With r2SCAN+rVV10, we obtain for trigonal FeGdCl (space group P-3m1, #164) an energy above hull of 58 meV/atom, a cohesive energy of 4.67 eV/atom, a states at Fermi level of 0.21 per eV per atom, an unenhanced Sommerfeld coefficient of 1.47 mJ/(mol K²) and a density of 6.15 g/cm³. Calculations on MnAgZn2 (space group P4/mmm) with DFT-r2SCAN yield an energy above hull of 25 meV/atom, a cohesive energy of 2.32 eV/atom, a states at Fermi level of 0.36 per eV per atom, an unenhanced Sommerfeld coefficient of 3.40 mJ/(mol K²) and a density of 8.14 g/cm³.